- monoclinic B2Ba2CdO6 in C2/m, at 300 K: r2SCAN meta-GGA a-axis κph within one 100 nm crystallite 1.9 W/m-K, lattice thermal conductivity along the b axis within a single 100 nm grain 2.1 W/m-K, lattice thermal conductivity along the c axis within a single 100 nm grain 1.6 W/m-K